First-principles data

Compound; Space group; Functional; Remark; Result
La3RuPb; No. 63; DFT (r2SCAN); -; "cell volume 645.8 Å³; number of atoms in the cell 20"
CaGeCl4; P4/nmm; rev-vdW-DF2; -; cell volume (Z = 2) 287.9 Å³
Ca2Pt3Si; R-3m; DFT (r2SCAN); -; "cell volume (hexagonal axes, 18 atoms) 322.5 Å³; volume per atom 17.92 Å³"
CeIr2Si2; I4/mmm; DFT (r2SCAN); -; cell volume (10 atoms) 170.0 Å³
Cd3ZnPbSeTe4; C222; DFT (PBE); -; "cell volume (Z = 4) 1430 Å³; volume per atom 35.76 Å³"
RbK2Ag3C6; No. 12; DFT (PBEsol); -; "cell volume (24 atoms) 586.7 Å³; volume per atom 24.44 Å³"
K3UPu2S6; No. 12; r2SCAN+rVV10; -; "cell volume (24 atoms) 643.9 Å³; volume per atom 26.83 Å³"
PbNbO3; No. 221; DFT (PBEsol); -; cell volume (5 atoms) 65.88 Å³
TaMoIr10; No. 12; SevenNet-0 (machine-learned potential); -; "cell volume 357.6 Å³; number of formula units Z 2"
BaNb4O3N2; No. 139; DFT (r2SCAN); -; cell volume (Z = 4) 554.8 Å³
Ti3SiN; No. 123; DFT (r2SCAN); -; "cell volume 134.5 Å³; number of atoms in the cell 10"
EuNb6Cd2Sn4; No. 191; PBE+U; -; "cell volume 287.9 Å³; number of atoms in the cell 13"
NbSi; No. 65; DFT (PBEsol); -; "cell volume (Z = 2) 61.76 Å³; volume per atom 15.44 Å³"
InGa2BP4; R3m; hybrid DFT (HSE06); -; "cell volume (hexagonal axes) 465.5 Å³; number of atoms in the cell 24; volume per atom 19.40 Å³"
RbBa3Ir6O19; No. 4; DFT (r2SCAN); -; cell volume (Z = 2) 844.5 Å³
SmLa2O4Cl; P4/mmm; hybrid DFT (HSE06); -; cell volume (8 atoms) 150.9 Å³
Sr2AuAg; No. 123; TM; -; "cell volume 111.5 Å³; number of formula units Z 1"
spinel MnCr2S4; No. 227; DFT (r2SCAN); -; "cell volume 1032 Å³; number of formula units Z 8; volume per atom 18.42 Å³"
Rb2NaHgCl5; No. 36; r2SCAN+rVV10; -; "cell volume (36 atoms) 1027 Å³; volume per atom 28.53 Å³"
V3FeCo4; No. 229; r2SCAN+rVV10; -; "cell volume (Z = 2) 188.8 Å³; volume per atom 11.80 Å³"
PdTeSe; Pmn21; DFT (PBEsol); -; "cell volume 134.7 Å³; number of formula units Z 2"
RuCoSi4; P4/mmm; SevenNet-l3i5 (machine-learned potential); doubtful: it relaxed to a cell whose proportions differ from the given one's by over 8%; "cell volume 83.13 Å³; number of formula units Z 1"
bcc Ta; -; PBE+SOC; -; cell volume (2 atoms) 36.59 Å³
MgCd2BeS4; P3m1; PET-OMat-S (machine-learned potential); -; "cell volume (Z = 1) 179.4 Å³; volume per atom 22.43 Å³"